Calculated properties

Within r²SCAN, hexagonal Ti4SnP2S (P-6m2) is found to have a tin electric field gradient (V_zz) of -23.0 ×10²¹ V/m², a Sn quadrupolar asymmetry parameter η_Q of 0.00, a phosphorus electric field gradient (V_zz) of 0.61 ×10²¹ V/m², a P quadrupolar asymmetry parameter η_Q of 0.00, a sulfur electric field gradient (V_zz) of 0.30 ×10²¹ V/m² and a S quadrupolar asymmetry parameter η_Q of 0.00.
Within HSE06 + spin-orbit coupling, tetragonal Tl2HgGeTe4 (I-42m) is found to have an intrinsic σ/τ at 300 K of 0.0038 ×10¹⁸ per Ω m s, an intrinsic σ/τ at 600 K of 0.23 ×10¹⁸ per Ω m s and an intrinsic σ/τ at 900 K of 1.1 ×10¹⁸ per Ω m s.
Sc2ZrAl5 (I4/mmm) was studied in r²SCAN, where its average volume per atom equals 18.1 Å3/atom.
Within r²SCAN+rVV10, Pm-3m LaZn(111) on R-3c InF3(0001) (remark: this method failed a lab check: work of separation) is found to have a separation work of 3.00 J m-2.
orthorhombic KIrP (Cmce) was studied in the RPA on formation and cohesion (on r²SCAN's orbitals), where its ACFDT-RPA formation energy equals -0.469 eV/atom.
monoclinic La4AgAu3 (Pm) was studied in r²SCAN, where its incompressibility equals 66 GPa.
Within r²SCAN+rVV10 with HSE06 band edges, orthorhombic K2Se3(110) on cubic PoO2(111) is found to have a valence band offset E_v(K2Se3) − E_v(PoO2) of 1.27 eV.
cubic Fe4Rh3Pd (Im-3m) (double counting: fixed, bands: r2scan, kelvin: 600) was studied in r²SCAN+DMFT at 600 K with a fixed double counting, where its magnetic-ion contribution to the states at the poorer edge of the DMFT gap (0 if there is no gap or a wide band sets it) equals 0.00 % and its average long-lived magnetic moment of the Fe atoms from DMFT equals 2.82 μB.